## Ga₃BAs₄ in P4̄3m
LDA results
mixing energy relative to GaAs and BAs in the F4̄3m structure: 112.9 meV atom⁻¹

## GaB3As4 in P-43m
PBE+D4 results
mixing energy relative to GaAs and BAs in the F4̄3m structure: 177.6 meV atom⁻¹

## GaBAs₂ in P4̄m2
PBEsol results
remark: doubtful: the cell and its end members may not have kept one structure
mixing energy relative to GaAs and BAs in the F4̄3m structure: 190.8 meV atom⁻¹